DFT results

## La6SiP4 (space group Cmcm), (100) surface, ending in La6SiP4 over La6SiP4
r²SCAN+rVV10 results
isotropic surface stress f (tensile positive): 0.4 N/m

## orthorhombic SrAl2Te2Se2 (space group Cccm, no. 66), (010) facet, top layer a half-occupied layer of Sr, then Te
r²SCAN+rVV10 results
isotropic surface stress f (tensile positive): 0.0 N/m

## monoclinic CaCoN3 (space group C2/m, no. 12), (010) facet, top layer CaCoN3, then CaCoN3
r2SCAN results
isotropic surface stress f (tensile positive): 0.1 N/m

## zinc-blende cobalt mononitride, (110) facet, top layer a half-occupied layer of CoN, then CoN
r2SCAN results
isotropic surface stress f (tensile positive): 2.0 N/m

## In2SiF6 (space group Fmmm), (013) surface, ending in In over F, F and SiF2
r²SCAN+rVV10 results
isotropic surface stress f (tensile positive): 0.1 N/m

## tetragonal TiMo5Si2 (space group P-4m2, no. 115), (001) facet, top layer a half-occupied layer of Ti, then Mo2Si
r2SCAN results
isotropic surface stress f (tensile positive): 2.8 N/m

## orthorhombic TaNiGe (space group Pnma, no. 62), (100) facet, top layer Ta, then Ni
r2SCAN results
isotropic surface stress f (tensile positive): -0.6 N/m

## orthorhombic CaMg2Au (space group Cmcm, no. 63), (100) facet, top layer CaMg2Au, then CaMg2Au
r2SCAN results
isotropic surface stress f (tensile positive): 0.6 N/m

## BaAg2Ge2 (space group I4/mmm), (112) surface, ending in Ge over BaAg2
r2SCAN results
isotropic surface stress f (tensile positive): 0.2 N/m

## orthorhombic Hf3Ga2Sb (space group Pbcm, no. 57), (100) facet, top layer Sb, then Hf
r2SCAN results
isotropic surface stress f (tensile positive): 3.7 N/m

## ScNi2P2 (space group I4/mmm), (101) surface, ending in P over Ni
r2SCAN results
isotropic surface stress f (tensile positive): 1.7 N/m

## orthorhombic LaMnN2 (space group Pmmn, no. 59), (101) facet, top layer La, then MnN
r2SCAN results
remark: The ionisation energy lies outside the usual range, so it may be wrong
isotropic surface stress f (tensile positive): 2.6 N/m

## monoclinic Ca2Sb2S5 (space group P2_1/c, no. 14), (001) facet, top layer Sb, then S, Sb and S
r²SCAN+rVV10 results
isotropic surface stress f (tensile positive): 0.2 N/m

## ZnNi2O4 (space group I41/a), (101) surface, ending in half a plane of Ni over Zn
r2SCAN results
isotropic surface stress f (tensile positive): -0.5 N/m

## trigonal Ca4V2O9 (space group P-3c1, no. 165), (0001) facet, top layer Ca, then 3 O
r2SCAN results
isotropic surface stress f (tensile positive): -1.4 N/m